r2SCAN+rVV10 predicts that C₁₀H₉NO₃S (P1̄) has an average Bader charge of C of 0.14 e, an average Bader charge of H of 0.09 e, an average Bader charge of O of -1.31 e, an average Bader charge of N of -1.41 e and an average Bader charge of S of 3.11 e.

DFT-r2SCAN gives LiCaAl₃N₄ (I4₁/a) an average Bader charge of Li of 0.87 e, an average Bader charge of Ca of 1.51 e, an average Bader charge of Al of 2.47 e and an average Bader charge of N of -2.45 e.

DFT-r2SCAN predicts that NbCrAl (Amm2) has an average Bader charge of Nb of 0.52 e.

DFT-r2SCAN gives SrMgSn(PO₄)₂ (P1̄) an average Bader charge of Sr of 1.72 e, an average Bader charge of Mg of 1.77 e, an average Bader charge of Sn of 1.45 e, an average Bader charge of P of 3.87 e and an average Bader charge of O of -1.59 e.

DFT-r2SCAN predicts that BaSr₂ (Cmcm) has an average Bader charge of Ba of 0.32 e.

r2SCAN+rVV10 gives FrNaHgTe₂ (Cmme) an average Bader charge of Fr of 0.79 e, an average Bader charge of Na of 0.82 e, an average Bader charge of Hg of 0.04 e and an average Bader charge of Te of -0.82 e.

DFT-r2SCAN predicts that Sr₂Mg (I4/mmm) has an average Bader charge of Sr of 0.89 e and an average Bader charge of Mg of -1.78 e.

DFT-r2SCAN predicts that LiMnSnS₄ (Imma) has an average Bader charge of Li of 0.89 e, an average Bader charge of Mn of 1.36 e, an average Bader charge of Sn of 1.73 e and an average Bader charge of S of -1.00 e.

DFT-r2SCAN gives AgS₂ (Cc) an average Bader charge of Ag of 0.45 e and an average Bader charge of S of -0.23 e.

DFT-r2SCAN predicts that LaY₄Al₂ (R3̄m) has an average Bader charge of La of 0.96 e, an average Bader charge of Y of 0.78 e and an average Bader charge of Al of -2.04 e.

r2SCAN+rVV10 gives Ba4SbOTe (Cmcm) an average Bader charge of Ba of 1.25 e, an average Bader charge of Sb of -1.98 e, an average Bader charge of O of -1.48 e and an average Bader charge of Te of -1.54 e.

r2SCAN+rVV10 predicts that Ca₃Sb₄ (Fdd2) has an average Bader charge of Ca of 1.39 e and an average Bader charge of Sb of -1.05 e.

r2SCAN+rVV10 predicts that K₂CuTe₂ (C2/m) has an average Bader charge of K of 0.79 e, an average Bader charge of Cu of 0.08 e and an average Bader charge of Te of -0.83 e.

DFT-r2SCAN gives Pd₆PtAg₅ (Immm) an average Bader charge of Pd of -0.08 e, an average Bader charge of Pt of -0.27 e and an average Bader charge of Ag of 0.15 e.

r2SCAN+rVV10 predicts that C₈H₁₈BrNO₂SZn (P1̄) has an average Bader charge of Br of -0.66 e.

DFT-r2SCAN predicts that AsPO₅ (P2₁2₁2₁) has an average Bader charge of As of 3.04 e, an average Bader charge of P of 3.90 e and an average Bader charge of O of -1.39 e.

DFT-r2SCAN predicts that ErCoGe (Pnma) has an average Bader charge of Er of 1.52 e, an average Bader charge of Co of -0.51 e and an average Bader charge of Ge of -1.01 e.

r2SCAN+rVV10 gives K₃PrTm₂Te₆ (C2/m) an average Bader charge of K of 0.79 e, an average Bader charge of Pr of 1.79 e, an average Bader charge of Tm of 1.82 e and an average Bader charge of Te of -1.30 e.

DFT-r2SCAN predicts that Mg₂Ti₃VS₈ (Cm) has an average Bader charge of Mg of 1.67 e, an average Bader charge of Ti of 1.79 e, an average Bader charge of V of 1.43 e and an average Bader charge of S of -1.27 e.

DFT-r2SCAN predicts that Ca₂Ir₂Zn₃Al (Cm) has an average Bader charge of Ca of 1.39 e, an average Bader charge of Ir of -2.13 e, an average Bader charge of Zn of -0.01 e and an average Bader charge of Al of 1.49 e.

DFT-r2SCAN gives ZrCoSi (Pnma) an average Bader charge of Zr of 1.58 e, an average Bader charge of Co of -0.71 e and an average Bader charge of Si of -0.86 e.

DFT-r2SCAN gives Ni2GaAl3 (P-4m2) an average Bader charge of Ni of -2.56 e, an average Bader charge of Ga of 0.03 e and an average Bader charge of Al of 1.70 e.

DFT-r2SCAN gives LaSc₃ (Imm2) an average Bader charge of La of -0.28 e.

r2SCAN+rVV10 gives C₁₆H₁₅Cl₂NO₂S (P1̄) an average Bader charge of C of 0.03 e, an average Bader charge of H of 0.07 e, an average Bader charge of O of -1.38 e, an average Bader charge of N of -1.29 e, an average Bader charge of S of 3.03 e and an average Bader charge of Cl of -0.22 e.